Calculated properties

formula	symmetry	case	functional	result
hcp hafnium	P6$_3$/mmc	pressurized to 4 GPa	revPBE	lowest optical phonon at the zone centre (negative if imaginary) 81.68 cm⁻¹
Bi$_4$Re$_2$O$_{13}$	P2$_1$	-	r²SCAN+rVV10	lowest optical vibration at Γ 33 cm⁻¹; highest vibration at Γ, with the longitudinal shift 996 cm⁻¹; least principal static permittivity 12.03
ordered Ge$_{0.25}$Si$_{0.75}$	P$\bar{6}$m2	P$_{\mathrm{Si}}$ (site 3 of 3), x_P = 16.7%	LAK	calculated gap between filled and empty levels 0.000 eV
Pt$_3$PdBiSb$_7$	R3	-	DFT (PBE)	energy of formation -0.40 eV per atom